Calculations on Co7Al [Fm-3m] ((001)-plane biaxial strain: +1.5%) with PBEsol yield a net spin moment of 1.20 Bohr magnetons per atom.
Calculations on Ta2MnNi9 [P4/mmm] with r2SCAN yield a net spin moment of 0.00 Bohr magnetons per atom.
With r2SCAN, we obtain for Cr3C2 [Cmcm] a net spin moment of 0.00 Bohr magnetons per atom.
Calculations on pentlandite Co9S8 with r2SCAN+rVV10 yield a net spin moment of 0.00 Bohr magnetons per atom.